crystal	space group	theory	r2SCAN+SOC band gap [eV]
Cu2GeHgSe2Te2	#5	r2SCAN with spin-orbit coupling	0.00